Computed values

GGA-PBEsol gives strontium dioxide (SrO2) (No. 62) (+1.5% biaxial strain in the (010) plane) an energy relative to the unstrained cell of 2.814 meV/atom and a mean in-plane stress, positive in tension of 1.839 GPa. MS-B86bl gives ZrSnSi2O8 (I-4) (-3% biaxial strain in the (001) plane) an energy relative to the unstrained cell of 27.14 meV/atom and a mean in-plane stress, positive in tension of -14.28 GPa. GGA-PBEsol predicts that Be1 S2 Zn1 (No. 115) (+1.5% biaxial strain in the (001) plane) has an energy relative to the unstrained cell of 2.493 meV/atom and a mean in-plane stress, positive in tension of 1.778 GPa. GGA-PBEsol predicts that Cd5 Hg2 S6 Se1 (No. 44) (+1% uniaxial strain along [100]) has an energy relative to the unstrained cell of 0.376 meV/atom and a uniaxial stress, positive in tension of 0.477 GPa.